Simulation summary

r2SCAN+U+rVV10 gives NH<sub>4</sub>FePO<sub>4</sub>·H<sub>2</sub>O (space group #7) a bulk over shear modulus of 2.60, a longitudinal sound speed of 5.61 km/s, a transverse sound speed of 2.83 km/s, a mean sound speed of 3.17 km/s, a Debye temperature of 464 K and a minimum lattice thermal conductivity of 1.5 W/(m K).
r2SCAN+rVV10 with HSE06 band edges predicts that Si<sub>Ga</sub> in CuAu-type In<sub>0.5</sub>Ga<sub>0.5</sub>As (in the growth that favours it most) has a formation energy with Fermi level in mid gap of 0.16 eV.
HSE06 gives magnesium monosulfide (01-12) (space group #160) (terminated by half a layer of Mg, with S, Mg, S and Mg beneath, from the bulk band edges) a surface electron affinity of 3.2 eV.
r2SCAN predicts that FeGaMn<sub>2</sub> (space group #44) has a shear modulus of 70 GPa.
r2SCAN predicts that N<sub>3</sub>Nb<sub>2</sub>V (space group #187) has a density of 7.53 g/cm³, an energy above competing phases of 47 meV/atom, a cohesive energy of 6.61 eV/atom and a states at Fermi level of 0.33 per eV per atom.
r2SCAN predicts that Ag<sub>2</sub>BaO<sub>4</sub>Si (space group #23) has an energy above hull of 65 meV/atom, a cohesive energy of 4.99 eV/atom and a density of 6.28 g/cm³.
r2SCAN gives Ta6C3N (space group R3) a mean Bader basin volume (Ta) of 13.9 Å³, a mean Bader basin volume (C) of 11.0 Å³ and a mean Bader basin volume (N) of 10.0 Å³.
r2SCAN, of the electrons alone, at long wavelengths gives NdO<sub>12</sub>Sm<sub>2</sub>Ta<sub>3</sub> (space group #14) a birefringence of 0.050 and a refractive index of 2.157.
HSE12s+SOC predicts that Cu<sub>2</sub>NiSr (space group #166) has a density of states within about 0.2 eV of the Fermi level of 0.359 states/eV per atom and a mean Fermi velocity of 6.450 10⁵ m/s.
PBEsol gives Al<sub>6</sub>Cu<sub>2</sub>NiPt (space group #8) a bulk modulus of 133 GPa.
PET-OMat-S (machine-learned potential) gives MgScZn<sub>4</sub> (space group #47) a formation energy of -0.2 eV/atom.
r2SCAN predicts that HoMn<sub>12</sub> (space group #119) has a permittivity at 633 nm (ε1) of 2.2 and a permittivity at 633 nm (ε2) of 17.
r2SCAN+rVV10 gives HfMgN<sub>2</sub> (space group #141) a formation energy of -1.8 eV/atom.
r2SCAN with HSE06 band edges predicts that La<sub>Ti</sub> in layered perovskite lanthanum dititanate (space group #4) (site 2a at 0.47 0.09 0.38) (remark: further charges may be stable) has a transition level above valence band (+3/+1) of 0.68 eV, a transition level below conduction band (+3/+1) of 3.80 eV, a transition level above valence band (+1/-1) of 1.56 eV and a transition level below conduction band (+1/-1) of 2.92 eV.
GW (G₀W₀@r2SCAN) gives AgGa<sub>5</sub>S<sub>8</sub> (space group #111) a computed band gap of 2.7 eV.
r2SCAN+rVV10 gives a statistically disordered mixed crystal of Cu<sub>2</sub>CdSnTe<sub>3.6</sub>Se<sub>0.4</sub> (space group #121) a volume of 29 Å³/atom.